Simulation summary

## tetragonal Hg2TeS (space group P-4m2)
BLYP results
volume of the conventional unit cell: 137.7 Å³
number of formula units Z: 1

## tetragonal MoRuRhSi (space group I4/mmm)
PBEsol results
volume of the conventional unit cell: 212.6 Å³
number of atoms in the cell: 16
volume per atom: 13.29 Å³

## monoclinic Zr2MoHfSi4 (space group Pm)
SCAN results
volume of the conventional unit cell: 130.9 Å³
number of formula units Z: 1

## Co5Ni2Ge4 (space group P3m1)
PBEsol results
volume of the conventional unit cell: 130.2 Å³
number of atoms in the cell: 11
volume per atom: 11.84 Å³

## Pb3GeS3Se (space group R3m)
r2SCAN results
volume of the conventional unit cell (hexagonal axes, Z = 3): 616.6 Å³

## monoclinic ordered Mg0.25Cd0.75S (space group C2/m)
LC-ωPBE results
volume of the conventional unit cell (16 atoms): 304.7 Å³

## tetragonal Mg2ScPd3 (space group P4/mmm)
AM05 results
volume of the conventional unit cell: 97.70 Å³
number of formula units Z: 1

## monoclinic ordered Sc0.5In0.5N (space group Cm)
PBE results
volume of the conventional unit cell: 244.4 Å³
number of atoms in the cell: 16
volume per atom: 15.28 Å³

## monoclinic Pb4SSe2Te (space group Pm)
LDA results
volume of the conventional unit cell: 225.4 Å³
number of formula units Z: 1
volume per atom: 28.17 Å³

## rhombohedral NiHfW3O12 (space group R-3)
r2SCANh results
volume of the conventional unit cell (hexagonal axes): 1872 Å³
number of atoms in the cell: 102
volume per atom: 18.35 Å³

## PbRuO3 (space group I4/mcm)
PBEsol results
volume of the conventional unit cell (Z = 4): 241.2 Å³
volume per atom: 12.06 Å³

## tetragonal CaMgF4 (space group I41md)
PET-OMat-S+D3(BJ) (machine-learned potential) results
volume of the conventional unit cell: 324.3 Å³
number of formula units Z: 4

## tetragonal IrAg6 (space group I4/mmm)
PET-OMat-S (machine-learned potential) results
volume of the conventional unit cell: 240.4 Å³
number of atoms in the cell: 14

## Ti4RhCd (space group P4/mmm)
r2SCAN results
volume of the conventional unit cell: 100.5 Å³
number of formula units Z: 1
volume per atom: 16.75 Å³

## YZn3Al2 (space group Cmmm)
r2SCAN results
volume of the conventional unit cell: 208.4 Å³
number of formula units Z: 2

## CaNb2Tc3 (space group P4/mmm)
r2SCAN results
volume of the conventional unit cell (Z = 1): 105.3 Å³

## VCr2InB4 (space group Pmmm)
PET-OMat-S (machine-learned potential) results
volume of the conventional unit cell (8 atoms): 78.26 Å³

## tetragonal Sn3Ge (space group P-4m2)
PBE results
volume of the conventional unit cell: 133.5 Å³
number of formula units Z: 1

## orthorhombic AlPO4 (space group Cmcm)
SevenNet-l3i5 (machine-learned potential) results
volume of the conventional unit cell: 240.3 Å³
number of formula units Z: 4

## tetragonal Ag3Pt (space group I4/mmm)
PBEsol results
volume of the conventional unit cell (8 atoms): 129.0 Å³

## tetragonal NiRh3 (space group P4/mmm)
r2SCAN results
volume of the conventional unit cell: 52.28 Å³
number of atoms in the cell: 4
volume per atom: 13.07 Å³

## monoclinic La3Zn4Sn2 (space group C2/m)
PBEsol results
volume of the conventional unit cell: 435.8 Å³
number of formula units Z: 2

## tetragonal SrAlBi2 (space group P4/mmm)
HSE06 results
volume of the conventional unit cell: 117.2 Å³
number of atoms in the cell: 4

## trigonal NbTa3CN3 (space group P3m1)
LDA results
volume of the conventional unit cell: 85.53 Å³
number of atoms in the cell: 8
volume per atom: 10.69 Å³

## MgZnGe (space group F-43m)
PBEsol results
volume of the conventional unit cell: 221.8 Å³
number of atoms in the cell: 12

## orthorhombic Gd4GaSbS9 (space group Aea2)
PBE results
volume of the conventional unit cell (120 atoms): 2740 Å³

## cubic Na12MgTe3F8 (space group I-43m)
r2SCAN results
volume of the conventional unit cell: 872.6 Å³
number of formula units Z: 2

## tetragonal CsGeIBr2 (space group P4/mmm)
r2SCAN results
volume of the conventional unit cell (5 atoms): 183.6 Å³

## orthorhombic TiV2NbO8 (space group Immm)
PBEsol results
volume of the conventional unit cell: 249.8 Å³
number of formula units Z: 2
volume per atom: 10.41 Å³

## monoclinic Zn4HfSnO8 (space group P2/m)
r2SCAN results
volume of the conventional unit cell (14 atoms): 162.9 Å³

## monoclinic Hf4Ga3Si5 (space group Cm)
PET-OMat-S (machine-learned potential) results
volume of the conventional unit cell: 408.1 Å³
number of formula units Z: 2

## tetragonal DyCo2B2 (space group I4/mmm)
r2SCAN results
volume of the conventional unit cell: 116.4 Å³
number of atoms in the cell: 10